DFT results

| Crystal | Symmetry | Functional | Result |
|---|---|---|---|
| Ag12Al5Sn | No. 189 | DFT-HSE06 | unit cell volume 312.0 Å³; number of formula units Z 1 |
| GaInO3 | No. 8 | MACE-MPA-0 (machine-learned potential) | cell volume 254.1 Å³; number of formula units Z 4; volume per atom 12.70 Å³ |
| LaRu2GeP | No. 107 | DFT-PBEsol | unit-cell volume (Z = 2) 173.9 Å³ |
| Ca3Mn4Si4 | No. 217 | DFT-PBE | cell volume V 398.2 Å³; number of formula units Z 2; volume per atom 18.10 Å³ |